{"compound": "Ti4In3", "space_group": "No. 176", "method": "GGA-PBEsol", "unit cell volume [Å³]": 258.8, "number of formula units Z": 2, "volume per atom [Å³]": 18.49}
{"compound": "Ti2Fe2RhIrGa2", "space_group": "P-4m2", "method": "r2SCAN meta-GGA", "volume of the conventional unit cell (8 atoms) [Å³]": 105.2}
{"compound": "MgCo6Ge3Si3", "space_group": "No. 187", "method": "PET-OMat-S (machine-learned potential)", "cell volume (13 atoms) [Å³]": 162.8}
{"compound": "Sr2La2MgMnO8", "space_group": "No. 25", "method": "r²SCAN+U", "volume of the conventional unit cell [Å³]": 371.0, "number of formula units Z": 2}
{"compound": "V3Sn5Ge", "space_group": "No. 5", "method": "r2SCAN meta-GGA", "cell volume [Å³]": 340.2, "number of formula units Z": 2}
{"compound": "BaSr2Ti3O9", "space_group": "P4/mmm", "method": "GGA-PBEsol", "unit cell volume [Å³]": 181.7, "number of atoms in the cell": 15, "volume per atom [Å³]": 12.11}
{"compound": "InB3N2P2", "space_group": "No. 156", "method": "PBE+D3(BJ)", "conventional cell volume (Z = 1) [Å³]": 101.1, "volume per atom [Å³]": 12.64}
{"compound": "ZrTi7Se8", "space_group": "No. 8", "method": "GGA-PBEsol", "cell volume [Å³]": 551.6, "number of formula units Z": 2}
{"compound": "MnFeCoNi", "space_group": "Pmm2", "method": "MEAM (force field)", "unit cell volume [Å³]": 45.97, "number of formula units Z": 1}
{"compound": "fluorite-type SiO2", "space_group": "Fm-3m", "method": "PBEsol+D3(BJ)", "unit cell volume [Å³]": 93.56, "number of atoms in the cell": 12}
{"compound": "rock-salt gallium nitride", "space_group": "No. 225", "method": "GFN1-xTB (tight binding)", "volume of the unit cell [Å³]": 88.20, "number of formula units Z": 4, "volume per atom [Å³]": 11.02}
{"compound": "Ag2Ni3Sn2", "space_group": "R-3m", "method": "r²SCAN+rVV10", "cell volume V (hexagonal axes, Z = 3) [Å³]": 325.0, "volume per atom [Å³]": 15.48}
{"compound": "InAl2P3", "space_group": "No. 44", "method": "r²SCAN+rVV10", "volume of the unit cell (Z = 2) [Å³]": 262.9, "volume per atom [Å³]": 21.91}
{"compound": "ordered Sn0.25Ge0.75O2", "space_group": "No. 3", "method": "r2SCAN meta-GGA", "cell volume (12 atoms) [Å³]": 118.4, "volume per atom [Å³]": 9.865}
{"compound": "Ta4Ir", "space_group": "No. 87", "method": "r2SCAN meta-GGA", "cell volume V [Å³]": 171.0, "number of formula units Z": 2, "volume per atom [Å³]": 17.10}
{"compound": "Ba3Au4Zn2In2", "space_group": "No. 164", "method": "r2SCAN meta-GGA", "conventional cell volume [Å³]": 313.9, "number of formula units Z": 1}